DFT results

Formula; Symmetry; Functional; Result
monoclinic S₅Sc₅Si; C2/m; r2SCAN meta-GGA; "hull distance 31 meV/atom; atomization energy per atom 5.54 eV per atom; DOS(EF) 0.21 per eV per atom; γ_bare 5.3 mJ/(mol K²); ρ 3.16 g/cm^3"
hexagonal AgAuK₂Te₂; P6̄m2; r2SCAN+rVV10; "hull distance 2 meV/atom; atomization energy per atom 3.04 eV per atom; DOS(EF) 0.013 per eV per atom; γ_bare 0.18 mJ/(mol K²); ρ 5.79 g/cm^3; formation energy per atom including spin-orbit coupling -0.724 eV per atom"
triclinic B₂O₆PtYb₂; P1̄; r2SCAN meta-GGA; "hull distance 279 meV/atom; atomization energy per atom 6.14 eV per atom; DOS(EF) 0.66 per eV per atom; γ_bare 16.9 mJ/(mol K²); ρ 8.15 g/cm^3; formation energy per atom including spin-orbit coupling -2.594 eV per atom"
trigonal EuLu₂S₃; P3̄m1; r2SCAN meta-GGA; "hull distance 5 meV/atom; atomization energy per atom 5.50 eV per atom; DOS(EF) 0.35 per eV per atom; γ_bare 4.92 mJ/(mol K²); ρ 7.90 g/cm^3"